DFT results

C16H12I2N4 [P21/c] by r²SCAN+rVV10 shifted to the HSE06 gap → refractive index at 589 nm (at 49° from a) 1.85, refractive index at 589 nm (along b) 1.90, refractive index at 589 nm (at 36° from c) 2.61
Ca$_{5}$Tb$_{4}$Ge$_{10}$ [Amm2], (001) surface plane by r²SCAN → surface energy 0.52 J/m²
Cu$_{6}$Zn$_{6}$Sn [Immm] by r²SCAN → interband ε2 (3 eV) 10, interband ε2 (5 eV) 4.9
GaAlN2 [Pmc21], Si on Al's site by r²SCAN with HSE06 band edges → transition level above valence band (+1/0) 4.33 eV, transition level below conduction band (+1/0) 0.04 eV
Cr$_{2}$OsO$_{6}$ [P4$_{2}$/mnm] by r²SCAN+U → magnetic moment 0.00 μB per atom
Sc$_{12}$Ni$_{6}$In [Im$\bar{3}$] by r²SCAN → mean Bader basin volume (Sc) 14.1 Å³, mean Bader basin volume (Ni) 24.4 Å³, mean Bader basin volume (In) 42.1 Å³
NiMnSc$_{2}$O$_{6}$ [P2$_{1}$/c] by classical Monte Carlo in a field (on HSE06's couplings and r²SCAN+U's moments) → peak entropy change in 5 T per volume 119.8 mJ/(cm³ K), peak entropy change in 5 T 23.8 J/(kg K)
LaPaS$_{4}$ [R$\bar{3}$m] by r²SCANh → calculated band gap 2.54 eV
Rb$_{2}$NaNpF$_{6}$ [C2/m] by r²SCAN+U → energy above hull 59 meV/atom, density 4.89 g/cm³
TlCeF$_{6}$ [Fm$\bar{3}$m] by HSE06 → sizes of the largest moments within atomic spheres (Tl) 0.23 μB, sizes of the largest moments within atomic spheres (Ce) 0.19 μB
Y$_{4}$CO$_{2}$N [I4/mmm] by r²SCAN → calculated band gap 0.00 eV
Na$_{2}$AgCu$_{3}$O$_{6}$ [C2/m] by r²SCAN+U → magnetic moment 0.00 μB per atom
PdCu$_{2}$Ga$_{8}$ [C2/m] by r²SCAN → interband ε2 (3 eV) 11, interband ε2 (5 eV) 4.9
K$_{2}$Co$_{3}$V$_{2}$O$_{8}$(OH)$_{2}$ [C2/m] by r²SCAN+U → electrons per atom (filled shells, O 2p) 5.0, band centre from the valence band top (filled shells, O 2p) -3.08 eV, electrons per atom (filled shells, H 1s) 0.3, band centre from the valence band top (filled shells, H 1s) -6.75 eV
Ba$_{3}$SnI$_{2}$ [C2/m] by r²SCAN+rVV10 → nearest neighbours (Ba–Sn) 3.39 Å, nearest neighbours (Ba–I) 3.56 Å
Tl$_{2}$InTiBr$_{6}$ [P$\bar{1}$] by r²SCAN+U+rVV10 → formation energy -1.07 eV per atom